Calculated properties

r2SCAN+U predicts that CrO₃V (Ibca) has an OH adsorption free energy of 0.37 eV, an OER overpotential of 0.48 V and a ΔG_O* − ΔG_OH* of 1.69 eV.

r2SCAN predicts that CdGe₂Tb₂ (P4/mbm) has a spectral position of the reflectivity minimum of 700 nm and a dip reflectance of 44 %.

r2SCAN predicts that ScPdCoIn (F-43m) has a density of states within about 0.2 eV of the Fermi energy of 0.345 states/eV per atom, an avg. Fermi velocity vF of 5.726 10⁵ m/s, a spin polarization near the Fermi level of 30.15 % and a largest local magnetic moment (spin contribution) of 1.565 Bohr magnetons.

r2SCAN predicts that Al₂GaSc₂ (P4/mbm) has an optical reflectivity R at 450 nm of 55 %, an optical reflectivity R at 550 nm of 54 %, an optical reflectivity R at 633 nm of 56 % and an optical reflectivity R at 650 nm of 57 %.